DFT results

| Formula | Space group | System | Theory | Remark | Result |
|---|---|---|---|---|---|
| orthorhombic NpH2Br6 | Pnnm, orthorhombic | - | r2SCAN+rVV10 | - | convex hull distance ΔE_hull 29 meV/atom; cohesive energy 3.03 eV per atom; density 4.73 g cm⁻³; E_form (SOC) -0.972 eV per atom |
| cubic Li2Se(111) covered by rhombohedral SnSb2Te4(0001) | - | - | r2SCAN+rVV10 | - | work of separation W_sep 0.31 J/m^2; minimum atom–atom distance between film and substrate 3.48 angstrom; interface dipole (ID) 0.36 eV |
| tetragonal AgGaGeO4 | I-4, tetragonal | - | r²SCAN | doubtful | average lattice thermal conductivity at 300 K 2.417 W/(m·K); κL,c(300 K) 2.224 W/(m·K); mean phonon thermal conductivity κph at 300 K, excluding phonon-isotope scattering 2.423 W/(m·K) |
| monoclinic Ag2CO3 | P2_1/m, monoclinic | - | r²SCAN | - | phonon cut-off frequency ν_max 1514 cm⁻¹; phonon band centre 438 cm⁻¹; TD derived from the average phonon frequency 840 K; widest gap in the phonon density of states 380 cm⁻¹; ZPE 81.4 meV/atom; constant-volume specific heat capacity at 298 K 0.384 J/g·K |
| monoclinic Zn3InGa2 | C2/m, monoclinic | - | r²SCAN | - | atomic volume 18 Å³/atom |
| monoclinic Mo5Al | C2/m, monoclinic | - | OFR2 | - | near-Fermi-level density of states (DOS, window half-width ≈ 0.4 eV) 0.616 states/eV per atom |
| monoclinic Mg5Pd6Sn | P2/m, monoclinic | zinc at the palladium position (ZnPd) (next to 7 Mg, 6 Pd and 1 Sn), 1 in every 12 substituted | r²SCAN | - | ΔE_sub 1.2 eV |
| monoclinic Li3Ni2SbO6 | C2/m, monoclinic | - | GW (G0W0@r2SCAN) | - | computed direct band gap 4.65 eV; computed E_gap with SO coupling 4.60 eV; renormalisation factor Z at the valence-band maximum 0.69; quasiparticle weight at the conduction band minimum 0.81 |
| tetragonal Rb2BaPu2O7 | I4/mmm, tetragonal | - | r2SCAN+U | - | largest magnetic moment from the spin density integrated over an atomic sphere 2.66 μ_B; energy of the most stable non-altermagnetic spin configuration with respect to the most stable altermagnetic one -6.0 meV per magnetic atom |
| VAu | P21/m | - | HSE06 | doubtful: it includes the strain energy of another functional's geometry | heat of formation 0.0 eV per atom |
| Cs2MgGeS4 | Fddd | - | r2SCAN+rVV10 | - | computed band gap 3.2 eV |
| trigonal Zr2NbCN2 | P-3m1, trigonal | - | optB88-vdW | - | near-Fermi-level density of states (DOS, window half-width ≈ 0.2 eV) 0.316 states/eV per atom |
| orthorhombic BaSr3SeTe3 | Amm2, orthorhombic | (010) plane strained biaxially by -2% | mTASK | - | direction-averaged hole mass mh (harmonic mean) 0.537 m_0 |
| Ca2AgRuO6 | R3 | at 600 K | r²SCAN | - | 50% quantile of the κL-weighted phonon frequency distribution 57 cm⁻¹; 90% quantile of the κL-weighted phonon frequency distribution 155 cm⁻¹ |
| tetragonal YMg11 | I4_1/amd, tetragonal | - | r²SCAN | - | intraband plasma frequency 3.29 eV; root-mean-square Fermi velocity 5.47 ×10⁵ m/s; figure of merit ρ0λ 26.4 ×10⁻¹⁶ Ω m²; ωp,min 3.22 eV; ωp,max 3.44 eV; figure of merit ρλ along the optimal transport axis 24.7 ×10⁻¹⁶ Ω m² |
| cubic CuBC4N4 | P-43m, cubic | -4.5% [001] uniaxial strain, lateral dimensions fixed | PBEsol | without LO-TO splitting | highest optical phonon frequency at Γ 2305 cm⁻¹ |
| cubic GdV2Al20(111) | Fd-3m, cubic | top layer half a plane of Gd, then 3 Al | r²SCAN | - | surface energy γ̄ (mean of top and bottom surfaces) 1.10 J/m^2; directionally averaged mean tensile surface stress f 2.4 N/m |
| cubic Cu(100) covered by tetragonal Zr9S2(001) | - | - | r2SCAN+rVV10 | - | work of separation W_sep 3.44 J/m^2; minimum atom–atom distance between film and substrate 2.55 angstrom; contact potential difference V_CPD -0.994 eV |
| orthorhombic VRuIr2O8 | Immm, orthorhombic | - | MN15-L | doubtful: the cells may be in different spin or electronic states, so their differences needn't come from the stated change | near-Fermi-level density of states (DOS, window half-width ≈ 0.4 eV) 0.403 states/eV per atom |
| monoclinic BiAlTe3 | P2_1/m, monoclinic | - | r2SCAN+rVV10 and r2SCAN | - | position of the strongest infrared absorption band 352 cm⁻¹; IR intensity of the most intense mode 366 km/mol; sum of IR intensities 1426 km/mol; maximum polar LO phonon wavenumber 374 cm⁻¹ |
| monoclinic Sr8Ag2Ge | Cm, monoclinic | - | r²SCAN | - | average QTAIM charge of Sr 0.95 e; average QTAIM charge of Ag -2.48 e; average QTAIM charge of Ge -2.64 e |
| glassy (SiO2)0.718(K2O)0.176(MgO)0.106 | - | - | r2SCAN+rVV10 | a learned potential made the glass; the cells have voids | density 2.30 g cm⁻³ |
| tetragonal Fe6AlSi | P4/mmm, tetragonal | - | r²SCAN | - | resistivity–mean free path product along the worst axis 15.0 ×10⁻¹⁶ Ω m²; current spin polarization 61 % |
| tetragonal Sr2PtAu3Ge4 | P-4m2, tetragonal | - | r²SCAN | - | electron occupation of the 4p subshell per germanium atom 3.1; centre of gravity of the occupied Ge 4p states with respect to the Fermi energy -3.40 eV |
| monoclinic C6H8N2S4 | P2_1/c, monoclinic | - | r2SCAN+rVV10 | - | splitting of the top two valence bands 0.00 eV |
| monoclinic Ag2Ga2SeS3 | C2, monoclinic | - | GW (G0W0@r2SCAN) | - | renormalisation factor Z at the valence-band maximum 0.77; quasiparticle weight at the conduction band minimum 0.80 |
| Nb3Te0.25Pb0.75 | Pm-3n, cubic | random alloy | r²SCAN | - | enthalpy of mixing -17.9 meV/atom; interaction parameter Ω -0.382 eV per shared site; spin magnetisation per atom 0.00 μ_B/atom; density 10.21 g cm⁻³; relative excess volume V^E/V_Vegard 0.0 % |
| zeolite Li-A(BW) (LiAlSiO4·H2O) | - | - | r2SCAN+rVV10 | - | heat of formation -2.5 eV per atom |
| monoclinic Sr3Cd2P4 | C2/m, monoclinic | - | LDA | doubtful: it includes the strain energy of another functional's geometry | heat of formation -0.9 eV per atom |
| hexagonal LaYPd4Ga2 | P-6m2, hexagonal | - | r²SCAN | - | reflectance dip wavelength 520 nm; reflectivity at the bottom of the spectral dip 32 % |
| La2RuGa2 | C2/m | - | r²SCAN | - | ε2^inter(3 eV) 13; ε2^inter(5 eV) 7.1 |
| cubic ScZn5 | F-43m, cubic | constrained to the ScCu5 lattice | PET-OMat-S (machine-learned potential) | - | lowest q = 0 optical phonon frequency ν_opt (minus sign if imaginary) 86.36 cm⁻¹ |